At the DFT-PBE level, TaPt2Cu (I4/mmm) shows a magnetic moment per atom of 0.00 μB per atom.
According to DFT-r2SCAN, cuprostibite (dicopper antimonide) has a magnetic moment per atom of 0.00 μB per atom.
At the DFT-r2SCAN level, Tl2PbGeI6 (R3) shows a magnetic moment per atom of 0.00 μB per atom.
According to DFT-r2SCAN, Rb2CuScF6 (Fm-3m) has a magnetic moment per atom of 0.00 μB per atom.
According to DFT-PBEsol, Cs2Nb3Sn5I (P-6m2) has a magnetic moment per atom of 0.00 μB per atom.
At the DFT-PBE level, BaPb3 (Pm-3m) shows a magnetic moment per atom of 0.00 μB per atom.
According to r2SCAN+rVV10, ZrCl3 (zirconium(III) chloride) (R-3c) has a magnetic moment per atom of 0.25 μB per atom.
According to DFT-r2SCAN, a (010) slab of TiVO4 (Pc) (9.1 Å thin film) has a magnetic moment per atom of 0.17 μB per atom.
According to DFT-r2SCAN, B2 FeCo (Pm-3m) has a magnetic moment per atom of 2.41 μB per atom. In experiments on FeCo (Pm-3m), the saturation moment per atom is 2.4 μB (nearly complete atomic order).
At the DFT-PBEsol level, Nd2ThN3 (I4/mmm) (remark: 4f moments left out) shows a magnetic moment per atom of 0.00 μB per atom.
According to DFT-r2SCAN, LuPaIr2 (Pmc21) has a magnetic moment per atom of 0.00 μB per atom.
At the DFT-r2SCAN level, MgCo6B6 (Cmmm) shows a magnetic moment per atom of 0.00 μB per atom.
At the DFT-PBE level, KIO4 (potassium metaperiodate) (I41/a) shows a magnetic moment per atom of 0.00 μB per atom.
According to DFT-HSE06, CdGeO3 (cadmium metagermanate) (C2/c) has a magnetic moment per atom of 0.00 μB per atom.
According to DFT-PBEsol, KVF3 (potassium vanadium trifluoride) (Pm-3m) (at the lattice parameters of KMgF3) has a magnetic moment per atom of 0.60 μB per atom.
According to r2SCAN+U, LiMgFeV2O8 (Cm) has a magnetic moment per atom of 0.00 μB per atom.
At the DFT-r2SCAN level, InNbO3 (I-42d) shows a magnetic moment per atom of 0.00 μB per atom.
According to DFT-PBE, Ta8GeTe2 (I4/mmm) has a magnetic moment per atom of 0.00 μB per atom.
At the DFT-r2SCAN level, YBiBr6 (P312) shows a magnetic moment per atom of 0.00 μB per atom.
At the DFT-PBE level, Zr3B4S (P-6m2) shows a magnetic moment per atom of 0.00 μB per atom.
At the DFT-r2SCAN level, FeSeS (P21/c) shows a magnetic moment per atom of 0.00 μB per atom.
According to DFT-PBEsol, hafnium indium carbide MAX phase has a magnetic moment per atom of 0.00 μB per atom.
According to DFT-PBEsol, Sr3Ir4Zn4 (I-43m) has a magnetic moment per atom of 0.00 μB per atom.
According to DFT-r2SCAN, BaPaNi2P2 (P-3m1) has a magnetic moment per atom of 0.00 μB per atom.